Task: estimate the PBEsol result for sodium chromium selenide (NaCrSe2) (R3m).
Answer: elastic constant C44 16.87 GPa, largest spin moment on one atom 2.942 μB, Poisson's ratio (Hill average) 0.290, longitudinal speed of sound in a polycrystal 4.284 km/s, transverse speed of sound in a polycrystal 2.329 km/s and elastic Debye temperature 283.2 K
In experiments on NaCrSe2 (R-3m), the ordered moment is 2.36 μB (for Cr, powder neutron diffraction).